Computed values

Q: What does r²SCAN+rVV10 give for Cl2I4In2Pa (space group C2/m, monoclinic)?
A: The conventional cell volume (Z = 2) is 684.9 Å³ and the volume per atom is 38.05 Å³.

Q: What does PBE give for FeNi4Pd2Pt (space group P4mm, tetragonal)?
A: The cell volume V (8 atoms) is 102.8 Å³.